DFT results

HoNiAl in P-62m was studied in r²SCAN, where its phonon energy at 50% accumulation of the 77 K electrical resistivity equals 11 meV.
Heusler InCu2Dy was studied in r²SCAN, where its phonon energy at 50% accumulation of the 77 K electrical resistivity equals 8.9 meV.
Within r²SCAN, epsilon-dititanium nitride in P42/mnm is found to have a phonon energy at 50% accumulation of the 77 K electrical resistivity of 26 meV.